Within DFT-PBEsol, Zr2TaRu6Al3 (Cmmm) (on the lattice of Zr2TaRu6In3) is found to have a lowest optical phonon at the zone centre (negative if imaginary) of 84.81 cm⁻¹. Within MACE-MPA-0 (machine-learned potential), PbB2HfS6 (R-3, #148) is found to have a lowest optical phonon at the zone centre (negative if imaginary) of 37.29 cm⁻¹. Cs2SiS3 (C2/m, #12) (uniaxially strained by -1.5% along [010]) was studied in DFT-r2SCAN, where its lowest optical phonon at the zone centre (negative if imaginary) equals 29.91 cm⁻¹, its mean electronic relative permittivity equals 3.289 and its long-wavelength refractive index (mean over directions) equals 1.813. cinnabar-phase cadmium telluride (uniaxially strained by +1% along [1-100]) was studied in DFT-PBEsol, where its lowest optical phonon at the zone centre (negative if imaginary) equals 15.43 cm⁻¹. Within MACE-MPA-0 (machine-learned potential), LaLuSe3 (Pnma) is found to have a lowest optical phonon at the zone centre (negative if imaginary) of 23.28 cm⁻¹. Within DFT-HSE06, Ba3CdN2O (P4/mmm) (on the lattice of Ba3CoN2O) is found to have a lowest optical phonon at the zone centre (negative if imaginary) of 57.27 cm⁻¹. Within DFT-r2SCAN, dipotassium tungstate (K2WO4) (I-42m, #121) is found to have a lowest optical phonon at the zone centre (negative if imaginary) of 66.21 cm⁻¹, a mean electronic relative permittivity of 2.035, a long-wavelength refractive index (mean over directions) of 1.427 and a birefringence (extraordinary less ordinary index) of 0.002. Ni8Ga (I4/mmm, #139) was studied in SevenNet-l3i5 (machine-learned potential), where its lowest optical phonon at the zone centre (negative if imaginary) equals 141.2 cm⁻¹.